Simulation summary

According to DFT (r2SCAN), ScMg2Si2 (P-3m1, no. 164) has a theoretical bandgap of 0.00 eV.